First-principles data

DFT (r2SCAN) predicts that SnPb2SSe2 [P-3m1] has a volume of the unit cell of 166.9 Å³ and a number of formula units Z of 1.

DFT-PBEsol predicts that Hf₂ZrTi₇Zn₁₀ [I4mm] has a volume of the unit cell of 626.9 Å³, a number of formula units Z of 2 and a volume per atom of 15.67 Å³.

r²SCAN+rVV10 predicts that Ba₂HfS₄ [I4/mmm] has a volume of the conventional unit cell of 381.6 Å³ and a number of formula units Z of 2.

rev-vdW-DF2 gives SrCaAs₄O₈ [Cm] a unit cell volume of 453.5 Å³ and a number of formula units Z of 2.

r²SCAN+D3(BJ)-ATM gives K₂BaPtO₄ [I4̄m2] a volume of the conventional unit cell (16 atoms) of 273.7 Å³.

DFT (LDA) predicts that rock-salt vanadium(II) oxide has a unit cell volume (Z = 4) of 68.48 Å³.

r²SCAN+rVV10 predicts that CuScSb₂S₅ [Cmc2₁] has a unit-cell volume of 793.4 Å³ and a number of formula units Z of 4.

DFT (r2SCAN) predicts that YAgO₂ [P6₃/mmc] has a unit cell volume (8 atoms) of 132.0 Å³ and a volume per atom of 16.50 Å³.